{"compound": "[Ni(pz)2(ZrF₆)] (pz = pyrazine) with an applied strain of +2%", "method": "r2SCAN-D4", "binding energy of xenon [kJ mol⁻¹]": 33.2}